Simulation summary

* ordered Ba0.5Sr0.5CuSeF (P4mm), Tm at the Sr position (Tm_Sr), in the growth limit that most favours this defect: r²SCAN with HSE06 band edges formation energy for EF in the middle of the band gap 1.98 eV
* wurtzite-stannite Ag2S4SiZn, Zn on the Si site (Zn_Si), in the growth limit that most favours this defect: r²SCAN with HSE06 band edges formation energy for EF in the middle of the band gap 0.92 eV
* BiO9Sb3 (P21/m), Ni at the Sb position (Ni_Sb), defect at 4f (0.47, 0.01, 0.7), referenced to the host's decomposition phases: r²SCAN with HSE06 band edges formation energy for EF in the middle of the band gap 3.75 eV
* Al2La4O9 (P21/c), Al vacancy (V_Al), Wyckoff site 4e at 0.15, 0.19, 0.62, growth conditions giving the lowest defect formation energy: r²SCAN with HSE06 band edges formation energy for EF in the middle of the band gap 2.08 eV
* Ba2C2F3O6Y (Pbcn), Cl at the O position (Cl_O), 8d (0.09, 0.48, 0.89), at the defect's most favourable chemical potentials: r²SCAN with HSE06 band edges (remark: further charges may be stable) formation energy for EF in the middle of the band gap 3.53 eV
* α-Ga2O3 (R-3c), interstitial Ga, in the growth that favours it most: r²SCAN with HSE06 band edges (remark: further charges may be stable) formation energy for EF in the middle of the band gap 0.48 eV
* O4WZn2 (C2/c), O vacancy (V_O), Wyckoff position 8f (0.15, 0.29, 0.68), at the chemical potential limit most favorable to the defect: r²SCAN with HSE06 band edges formation energy for EF in the middle of the band gap 2.19 eV
* cubic spinel In2S4Zn, Al at the Zn position (Al_Zn), in the growth limit that most favours this defect: r²SCAN with HSE06 band edges formation energy for EF in the middle of the band gap -0.42 eV